Crystal & Space group & Theory & Result \\
\hline
Pt2In3 & P-3m1 & r2SCAN+rVV10 & volume of the unit cell (5 atoms) 99.25 Å³; volume per atom 19.85 Å³ \\
V$_{8}$Co & I4/mmm & DFT-PBEsol & unit-cell volume (Z = 2) 225.1 Å³ \\
triclinic UTlH2Cl8 & P-1 & r2SCAN+rVV10 & unit cell volume 332.0 Å³; number of formula units Z 1; volume per atom 27.67 Å³ \\
Mo$_{2}$HfTaC$_{2}$N$_{2}$ & C2/m & DFT (r2SCAN) & unit-cell volume (Z = 4) 347.3 Å³ \\
stannic selenide (SnSe$_{2}$) & C2/m & r2SCAN+D3(BJ) & conventional cell volume 472.9 Å³; number of formula units Z 6 \\
L12 Ni$_{3}$Ge & Pm-3m & r2SCAN-L & unit cell volume (Z = 1) 44.92 Å³; volume per atom 11.23 Å³ \\
La$_{2}$CoN & P-3m1 & DFT (r2SCAN) & unit-cell volume 178.6 Å³; number of atoms in the cell 8 \\
LaNi$_{12}$B$_{6}$ & Cmc2$_{1}$ & rVV10 & unit cell volume 802.6 Å³; number of formula units Z 4 \\
Sr$_{2}$GeO$_{3}$Se & Cmc2$_{1}$ & r2SCAN+rVV10 & volume of the conventional unit cell (Z = 4) 531.2 Å³ \\
Na2PbO2 & I4/mmm & DFT-PBE & volume of the unit cell 170.1 Å³; number of formula units Z 2 \\
4H-carborundum & P6$_{3}$mc & DFT (r2SCAN) & unit cell volume (Z = 4) 82.32 Å³ \\
LiThIrSn & F-43m & DFT (r2SCAN) & volume of the unit cell 348.2 Å³; number of formula units Z 4 \\
stannous selenide (SnSe) & R-3m & optB88-vdW & unit cell volume (hexagonal axes, Z = 6) 368.1 Å³ \\
FeSi-type RuSi & P213 & DFT (r2SCAN) & unit cell volume (8 atoms) 104.4 Å³ \\
K3NaS2O8 & P-3m1 & DFT-PBEsol & unit-cell volume 203.5 Å³; number of formula units Z 1 \\
In$_{3}$Ga$_{2}$N$_{4}$As & R3m & HSE12s & unit cell volume (hexagonal axes, 30 atoms) 472.8 Å³ \\